We ran r²SCAN+rVV10 on amorphous C94H6 at 3.468 g/cm³ (remark: a learned potential made the glass; the glass is under strong stress; this method failed its lab check; its conductivities tend to be low) and found that its Allen-Feldman thermal conductivity (100 K) is 0.466 W/(m K), its Allen-Feldman thermal conductivity (150 K) is 0.996 W/(m K), its Allen-Feldman thermal conductivity (200 K) is 1.58 W/(m K), its Allen-Feldman thermal conductivity (250 K) is 2.14 W/(m K), its Allen-Feldman thermal conductivity (400 K) is 3.44 W/(m K) and its Allen-Feldman thermal conductivity (500 K) is 3.99 W/(m K).
When the (10-10) facet of hexagonal InGaO3 is calculated with r²SCAN, the surface ionization energy is 6.2 eV.
When Y-for-Ti substitution at the TiSi/Si interface, TiSi(001) ∥ Si(111) (0.49×10¹⁴/cm²) is calculated with r²SCAN (remark: the contact is strongly strained; an idealized interface; this method failed its lab check), the segregation energy (from the interior of TiSi) is -0.72 eV.
When the Pd-Pt-Al compound Pd2PtAl6 (#164) is calculated with r²SCAN, the least plasma energy over polarisations is 7.41 eV, the ratio of the second-greatest to the greatest of the three principal plasma energies is 1, the share of sunlight that a flat surface absorbs is 17 %, the transmittance of daylight through a film 10 nm thick is 57 %, the plasmonic quality −ε1/ε2 at 532 nm is 3.60 and the reflectance at 532 nm is 85 %.
When the francium strontium antimonide FrSrSb (#129) is calculated with HSE06, the calculated least direct gap is 1.75 eV, the calculated band gap with spin-orbit coupling is 1.54 eV and the calculated least direct gap with spin-orbit coupling is 1.58 eV.
When YCuSeS (#156) is calculated with r²SCAN + spin-orbit coupling, the undoped conductivity over relaxation time (900 K) is 0.0020 ×10¹⁸ per Ω m s.
When Y4BS3 (#65) is calculated with r²SCAN, the colour CIELAB (L*) is 61, the colour CIELAB (a*) is 8, the colour CIELAB (b*) is 14 and the colour CIELAB (C*) is 16.
We ran r²SCAN on LaGeSi (#74) and found that its width of hyperbolic range is 0.00 eV and its mean interband ε2 from 800 to 2500 nm is 40.